First-principles data

formula; space group; theory; ion-clamped dielectric constant; real part of the refractive index; refractive index anisotropy (Δn); sub-bandgap reflectance; electronic polarizability [Å³ per formula unit]
trigonal Ti2MnS6; P-3m1, no. 164; HSE; 13.1; 3.61; 1.456; 0.321; 32.5